{"compound": "CuGaTeS", "space_group": "Cc", "system": "electron carriers", "method": "HSE06+SOC", "Seebeck coefficient at 900 K (doping 1e+18 per cm³) [μV/K]": -441, "Seebeck coefficient at 900 K (doping 1e+19 per cm³) [μV/K]": -259, "Seebeck coefficient at 900 K (doping 1e+20 per cm³) [μV/K]": -155}
{"compound": "LaGaO₃", "space_group": "I4/mcm", "system": "electron carriers", "method": "HSE06+SOC", "Seebeck coefficient at 900 K (doping 1e+18 per cm³) [μV/K]": -564, "Seebeck coefficient at 900 K (doping 1e+19 per cm³) [μV/K]": -368, "Seebeck coefficient at 900 K (doping 1e+20 per cm³) [μV/K]": -181}
{"compound": "ordered In₀.₅Ga₁.₅O₃", "space_group": "P1̄", "system": "electron carriers", "method": "r2SCAN+SOC", "Seebeck coefficient at 900 K (doping 1e+18 per cm³) [μV/K]": -459, "Seebeck coefficient at 900 K (doping 1e+19 per cm³) [μV/K]": -265, "Seebeck coefficient at 900 K (doping 1e+20 per cm³) [μV/K]": -103}
{"compound": "cubic SrSi₂", "system": "hole carriers", "method": "HSE06+SOC", "Seebeck coefficient at 900 K (doping 1e+18 per cm³) [μV/K]": 85, "Seebeck coefficient at 900 K (doping 1e+19 per cm³) [μV/K]": 88, "Seebeck coefficient at 900 K (doping 1e+20 per cm³) [μV/K]": 111, "Seebeck coefficient at 900 K (doping 1e+21 per cm³) [μV/K]": 70}